Formula & Symmetry & Functional & Remark & Result \\
\hline
B3O4NH2 & No. 1 & DFT-HSE06 & - & cell volume V 62.40 Å³; number of formula units Z 1 \\
Cd4Se3S5 & No. 146 & DFT-r2SCAN & - & cell volume V (hexagonal axes) 813.2 Å³; number of formula units Z 3 \\
ZnSn2Sb2 & F222 & r²SCAN+rVV10 & - & cell volume V (120 atoms) 3817 Å³ \\
ScWB4 & No. 71 & DFT-r2SCAN & - & cell volume V (12 atoms) 108.7 Å³ \\
Sr2ZrTiO6 & I4/m & rigid-ion Morse (force field) & - & cell volume V (20 atoms) 261.9 Å³ \\
C17H16F2O2 & No. 2 & r²SCAN+rVV10 & - & cell volume V (Z = 2) 688.9 Å³ \\
Cr2Ni & No. 69 & AM05 & - & cell volume V (Z = 4) 128.7 Å³ \\
Cd4Se3S & No. 215 & DFT-PBE & - & cell volume V 230.9 Å³; number of atoms in the cell 8 \\
CuSnF6 & No. 2 & r²SCAN+rVV10 & - & cell volume V (8 atoms) 100.3 Å³; volume per atom 12.54 Å³ \\
Na2MgZrS4 & No. 10 & DFT-r2SCAN & - & cell volume V 161.0 Å³; number of formula units Z 1; volume per atom 20.13 Å³ \\
CuAlW2O8 & No. 164 & AM05 & - & cell volume V 156.3 Å³; number of formula units Z 1 \\
ZnSiN2 & No. 122 & DFT (LDA) & - & cell volume V 159.8 Å³; number of atoms in the cell 16 \\
VReS4 & No. 164 & PBE+D3(BJ) & - & cell volume V (Z = 2) 196.6 Å³ \\
GaAlN2 & No. 166 & DFT-PBEsol & - & cell volume V (hexagonal axes) 106.2 Å³; number of formula units Z 3 \\
anti-Ruddlesden–Popper Ba4As2O & - & r²SCAN+rVV10 & - & cell volume V 454.6 Å³; number of formula units Z 2 \\
Tl2PbI4 & No. 12 & N12 & - & cell volume V (14 atoms) 622.3 Å³; volume per atom 44.45 Å³ \\
Zr2Si2SeS & P4mm & DFT (LDA) & - & cell volume V 102.0 Å³; number of formula units Z 1 \\
Sn2GeSi9 & No. 156 & OFR2 & - & cell volume V (Z = 1) 266.4 Å³; volume per atom 22.20 Å³ \\
La2Au4ZnCd3 & No. 21 & MACE-MPA-0 (machine-learned potential) & - & cell volume V 466.8 Å³; number of formula units Z 2 \\
H4B2O4 & No. 14 & BLYP & it relaxed far from the starting structure & cell volume V 972.0 Å³; number of formula units Z 4 \\
GaAl3As3P & No. 160 & DFT (LDA) & - & cell volume V (hexagonal axes) 520.7 Å³; number of atoms in the cell 24 \\
(PHClF)(PCl2F) & No. 1 & r²SCAN+D4 & - & cell volume V 179.8 Å³; number of formula units Z 1 \\
Ca2AuP & No. 11 & DFT-r2SCAN & - & cell volume V (Z = 2) 189.0 Å³ \\
CsZr4N5 & Cmmm & r²SCAN+rVV10 & - & cell volume V 306.8 Å³; number of atoms in the cell 20 \\